DFT results

Formula  Space group  Theory  Result
2H-WSe2  P63/mmc  rev-vdW-DF2  conventional cell volume (6 atoms) 123.7 Å³
ZnWS4  C2/c  rev-vdW-DF2  volume of the conventional unit cell 523.0 Å³; number of formula units Z 4